First-principles data

double perovskite Ba2LuSbO6 was studied in r2SCAN, where its average QTAIM charge of Ba equals 1.58 e, its average QTAIM charge of Lu equals 2.19 e, its average QTAIM charge of Sb equals 3.05 e and its average QTAIM charge of O equals -1.40 e. Within HSE06, Sr2Ag2NiO2Se2 [No. 139] is found to have an electronic dielectric constant of 6.23, a n of 2.50, a Δn of 0.172, a below-bandgap Fresnel reflectance of 0.183 and an αe of 24.7 Å³ per formula unit. Within r2SCAN, Ba3Zn5In2O11 (barium zinc indium oxide) [No. 216] (temp. 300 K) is found to have a κL of 2.9 W/(m K), a κL (isotopically pure) of 3.0 W/(m K), a κ_lat (grain size 100 nm) of 1.9 W/(m K), a thermal diffusivity α (lattice only) of 1.2 mm²/s, a volumetric heat capacity at constant volume of 2.44 MJ/(m³ K) and an anharmonic phonon line width in % of frequency (heat-capacity-weighted average) of 2.7. Within HSE12, the (110) face of V3Mo2Rh intermetallic [No. 123] (4.3 Å thin film) is found to have a calculated band gap Eg of 0.00 eV. Within r2SCAN, Zr4CP2N [No. 164] is found to have a G-modulus of 124 GPa, a modulus of elasticity of 304 GPa, a Poisson's coefficient ν of 0.23, a crystal density of 6.06 g/cm^3, a bulk modulus B of 184 GPa and an elastic anisotropy index Aᵁ of 0.18. melt-quenched amorphous 25.8La2O3·40.3TiO2·34HfO2 was studied in r²SCAN+rVV10 (remark: a learned potential made the glass), where its amorphous limit of thermal conductivity (Cahill–Pohl) at room temperature equals 0.84 W/(m K), its glass-limit thermal conductivity from Cahill's formula for T ≫ ΘD equals 0.93 W/(m K), its longitudinal acoustic velocity equals 4.81 km/s and its transverse sound velocity equals 2.43 km/s. InAlSnF6 [Cm] was studied in r2SCAN, where its NLO coefficient d_powder equals 2.34 pm/V, its maximum SHG coefficient d for parallel pump and harmonic polarizations equals 4.48 pm/V and its Miller δ equals 0.260 pm/V. Y5Ge3O [No. 193] was studied in r2SCAN (remark: metallic, and in good metals electrons carry most of the heat), where its K/μ equals 1.37, its longitudinal wave speed cL equals 5.54 km/s, its speed of sound (transverse waves) equals 3.37 km/s, its average speed of sound equals 3.72 km/s, its Debye temperature (ΘD) equals 398 K and its minimal lattice thermal conductivity (k_min) equals 0.88 W/(m K). Within r²SCAN+U, the (110) face of Ba4CoNbO8 (barium cobalt niobium oxide) [No. 65] (terminated by a half layer of Co, with BaO beneath, from the bulk band edges) is found to have a CBM depth below vacuum of 2.21 eV. Within LAK, ordered AlAs0.5P0.5 [No. 164] (superlattice, 2/2 stacking) is found to have an atomic volume of 17.1 Å^3/atom. Within r2SCAN, Y6Ga2S (yttrium gallium sulfide) [No. 14] is found to have a calculated band gap Eg of 0.00 eV. Within r2SCAN, Y3Mg3Pd2Zn [P-62m] is found to have a hyperbolic window width of 0.00 eV and a mean imaginary part of the interband dielectric function from 800 to 2500 nm of 40. The (0001) face of Sc5Bi3S (scandium bismuth sulfide) [No. 193] (terminated by a half layer of Sc2S, with Sc3Bi3 beneath) was studied in r2SCAN, where its local magnetic moment of the topmost Sc atoms equals 0.67 μ_B. Within r2SCAN, HfZrTiNb intermetallic [No. 99] is found to have a density of states at the Fermi energy of 1.26 per eV per atom. Within r2SCAN, PrPd2Si2 (praseodymium palladium silicide) [No. 139] is found to have a ρλ along the worst axis of 14.9 ×10⁻¹⁶ Ω m². P2Se7 [No. 2] was studied in r²SCAN+rVV10, where its G-modulus equals 8.9 GPa, its modulus of elasticity equals 22.3 GPa, its Poisson's coefficient ν equals 0.24, its crystal density equals 4.17 g/cm^3, its bulk modulus B equals 12.8 GPa and its elastic anisotropy index Aᵁ equals 2.7. MgNiCuZn [F-43m] was studied in r2SCAN (remark: without LO-TO splitting), where its highest optical phonon frequency at Γ equals 315 cm-1. Gd6FeBi2 intermetallic [No. 189] was studied in r²SCAN+rVV10, where its plasma frequency ωp equals 1.56 eV, its RMS Fermi velocity equals 2.05 ×10⁵ m/s, its product of electrical resistivity ρ and carrier mean free path λ equals 47.7 ×10⁻¹⁶ Ω m², its minimum plasma energy ħω_p equals 1.35 eV, its maximum plasma frequency equals 1.91 eV and its ρ × λ (best axis) equals 32.2 ×10⁻¹⁶ Ω m². TaPd intermetallic [No. 129] was studied in r2SCAN, where its plasma frequency ωp equals 4.94 eV, its RMS Fermi velocity equals 5.62 ×10⁵ m/s, its product of electrical resistivity ρ and carrier mean free path λ equals 12.1 ×10⁻¹⁶ Ω m², its minimum plasma energy ħω_p equals 3.73 eV, its maximum plasma frequency equals 5.44 eV and its ρ × λ (best axis) equals 10.0 ×10⁻¹⁶ Ω m². VGe (vanadium germanide) [No. 198] was studied in PBEsol+SOC, where its calculated band gap Eg equals 0.00 eV. Li2La2Ge3 (lithium lanthanum germanide) [No. 63] was studied in r2SCAN, where its ε1 at 633 nm equals 11 and its optical dielectric constant (imaginary part, 633 nm) equals 17. Within r2SCAN, Ru2GeAs [No. 26] is found to have an absolute value of the nuclear quadrupole coupling constant of arsenic of 84.2 MHz and a highest nuclear quadrupole resonance frequency of arsenic of 44.1 MHz. Within r2SCAN, BaPH [No. 160] is found to have an atomic volume of 24.9 Å^3/atom. As measured, FeSb2 (Pnnm) has a band gap of 0.05 eV. Within r²SCAN+DMFT at 600 K with a fixed double counting, paramagnetic, iron diantimonide [No. 58] (double counting: fixed, bands: r2scan, kelvin: 600) is found to have an Eg (DMFT, paramagnetic) of 0.0 eV, a largest PM-state long-lived site magnetic moment along one axis calculated with DMFT of 0.95 μ_B and a maximum instantaneous local moment along a single axis (DMFT) of 1.86 μ_B. Ti4CuC3 (titanium copper carbide) [No. 194] was studied in r2SCAN, where its plasma frequency ωp equals 3.19 eV, its RMS Fermi velocity equals 3.05 ×10⁵ m/s, its product of electrical resistivity ρ and carrier mean free path λ equals 16.5 ×10⁻¹⁶ Ω m², its minimum plasma energy ħω_p equals 2.66 eV, its maximum plasma frequency equals 3.42 eV and its ρ × λ (best axis) equals 14.7 ×10⁻¹⁶ Ω m². IrGa on Ge(110) was studied in r2SCAN, where its γ_int equals 0.71 J/m². Within MS0, HfNbSe4 (hafnium niobium selenide) [No. 10] (remark: doubtful: it includes the strain energy of another functional's geometry) is found to have an enthalpy of formation of -1.04 eV/atom. VCrMn [I4mm] was studied in r2SCAN, where its maximum spin moment within an atomic sphere equals 3.07 μ_B. Within HSE06, interstitial O in Ba3Al4O9 [P-1] (remark: further charges may be stable) is found to have a (−2/0) CTL above the VBM of 2.71 eV and a (−2/0) CTL below the CBM of 2.71 eV. PbSn3Te4 (lead tin telluride) [No. 221] was studied in HSE06+SOC, where its undoped Seebeck coefficient at room temperature equals -15 uV/K, its undoped Seebeck coefficient at 600 K equals 28 uV/K and its undoped Seebeck coefficient at 900 K equals 74 uV/K. La4CoSnSb (lanthanum cobalt tin antimonide) [No. 63] was studied in r2SCAN, where its perceptual lightness L* equals 73, its a* value equals -2, its b* (CIELAB color) equals 4 and its metric chroma C*ab equals 5. Within r2SCAN, Ba3AlO4F [No. 62] is found to have a r2SCAN band gap without spin-orbit coupling of 4.78 eV.